Calculated properties

- AlAs₃BGa (Cm), (010) facet, slab thickness = 7.5 Å: DFT-HSE06 theoretical bandgap 1.25 eV
- gallium antimonate (GaSbO₄) (I4₁md), temperature: 300: DFT-HSE06 c-axis κl at T = 300 K obtained by solving the BTE at the HSE06 level 28.37 W/(m·K)
- LaNb2Al4 (I4/mmm): DFT-r2SCAN unscreened intraband plasma energy 3.66 eV, minimum unscreened plasma energy over polarizations 3.33 eV, position of the lowest plasmon resonance 15.39 eV, solar absorptance of an opaque sample 44 %, luminous transmittance T_lum for a 10 nm thin film 21 %, hyperbolic bandwidth 0.00 eV
- Mg1.762Ni0.238Si (Fm-3m), random alloy: DFT-r2SCAN (remark: The cell didn't keep the structure that is given, since its atoms moved up to 1.0 Å from their sites, so its values are those of a distorted form) mixing energy per atom (ΔE_mix) 108.5 meV/atom, interaction parameter Ω 1.552 eV per shared site, total spin moment per atom 0.02 Bohr magnetons per atom, density 2.35 g/cm3, volume expansion relative to Vegard's rule 0.2 %
- AlPt₅Ti (P4/mmm): DFT-r2SCAN unscreened intraband plasma energy 4.16 eV, minimum unscreened plasma energy over polarizations 2.97 eV, position of the lowest plasmon resonance 22.38 eV, solar absorptance of an opaque sample 40 %, luminous transmittance T_lum for a 10 nm thin film 9 %, hyperbolic bandwidth 0.06 eV
- Ga₂RhY (Cmcm): DFT-r2SCAN compression modulus 107 GPa
- Zr11Co4Zn9 (Cmmm): DFT-r2SCAN net magnetic moment μ 0.10 Bohr magnetons per atom
- Ba₆N₆OTc₂ (R3̄): DFT-r2SCAN electric field gradient Vzz at Ba 7.55 ×10²¹ V/m², electric field gradient asymmetry η at the barium nucleus 0.90, absolute value of eQV_zz/h at the barium nucleus 43.1 MHz, highest pure quadrupole resonance frequency of barium 24.3 MHz, electric field gradient Vzz at Tc 23.9 ×10²¹ V/m², electric field gradient asymmetry η at the technetium nucleus 0.12
- Ta2Mo2CoIrRh2 (Pmmm), 1 + 1 superlattice: DFT-PBEsol cell volume per atom 14.5 Å^3/atom
- BiSe₃Si (R3̄): r²SCAN+rVV10 compressive thermal stress along a per unit temperature rise in a fixed cell at 300 K 1.1 MPa/K, thermal pressure coefficient along the b axis at 300 K 1.1 MPa/K, c-axis thermal pressure coefficient at 300 K 0.72 MPa/K
- N₃ScY₂ (P3̄m1): phonons at Γ and the response to a field (r²SCAN) total (electronic + ionic) dielectric constant passed to AMSET 69.3, polar phonon effective energy ħω_eff 71 meV
- lithium metaborate (LiBO₂) (I4̄2d): diffusion Monte Carlo on cohesion (with LDA's fixed nodes) E_coh (DMC) 5.96 eV per atom